First-principles data

Ni5 Pr1 (space group P6/mmm)
functional: GGA-PBEsol
remark: 4f moments left out
site-resolved spin magnetic moment of Ni: 0.34 μB